Task: estimate the LDA result for CsKTlTaSe4 (I222) (remark: doubtful: it includes the strain energy of another functional's geometry).
Answer: formation energy -0.87 eV per atom

Q: What does r2SCAN give for Pd5TlSe (P4/mmm)?
A: The formation energy is -0.26 eV per atom.

Task: estimate the AM05 result for HfPdGe (F-43m).
Answer: formation energy -0.75 eV per atom

Task: estimate the HSE06 result for Pd3Ag4 (Immm) (remark: doubtful: it includes the strain energy of another functional's geometry).
Answer: formation energy -0.12 eV per atom

Task: estimate the rev-vdW-DF2 result for Sn2STe3 (P-3m1).
Answer: formation energy -0.18 eV per atom

Q: What does r2SCAN give for CuMgGe3N5 (P21)?
A: The formation energy is -0.27 eV per atom.

Task: estimate the r2SCAN result for TaFe6P4 (P-6m2).
Answer: formation energy -0.37 eV per atom

Task: estimate the r2SCAN result for Rb2KAgF5 (C2/m).
Answer: formation energy -2.37 eV per atom

Task: estimate the r²SCAN+U result for Bi2ZnNiO6 (P2_1/c).
Answer: formation energy -1.22 eV per atom

Q: What does PBEsol give for W3FeS4 (P-1)?
A: The formation energy is -0.45 eV per atom.

Q: What does LDA give for NaSc2BiO6 (R3)?
A: The formation energy is -2.54 eV per atom.

Q: What does r2SCAN give for Pd2InSb (Pmn2_1) (no spin)?
A: The formation energy is -0.50 eV per atom.

Q: What does r2SCAN give for RaCa2MgSi2O8 (P-3)?
A: The formation energy is -3.24 eV per atom.

Q: What does r²SCAN+rVV10 give for Rb2Ce2PaSe6 (C2/m)?
A: The formation energy is -1.90 eV per atom.

Q: What does r2SCAN give for La2Pt4Zn3In (P-4m2)?
A: The formation energy is -0.88 eV per atom.

Task: estimate the r2SCAN result for Sc4MgIr2Cu (R-3m).
Answer: formation energy -0.67 eV per atom

Task: estimate the r2SCAN result for NdZnSn (P6_3/mmc).
Answer: formation energy -0.74 eV per atom

Q: What does r2SCAN give for BaNd2Ti3O10 (Cmcm)?
A: The formation energy is -3.53 eV per atom.

Task: estimate the r²SCAN+rVV10 result for Ag2SbSeS2 (Cmc2_1).
Answer: formation energy -0.09 eV per atom

Task: estimate the HSE06+D3 result for CuCdAuSiTe4 (P222).
Answer: formation energy 0.04 eV per atom

Task: estimate the HSE06 result for Hg4Zn4Se3S5 (P1).
Answer: formation energy -0.60 eV per atom

Task: estimate the r2SCAN result for CaNi2Ge2 (I4/mmm).
Answer: formation energy -0.56 eV per atom

Q: What does r2SCAN give for VNiSb (P6_3/mmc)?
A: The formation energy is -0.18 eV per atom.

Q: What does PBEsol give for Fe3CoSi4 (P3)?
A: The formation energy is -0.64 eV per atom.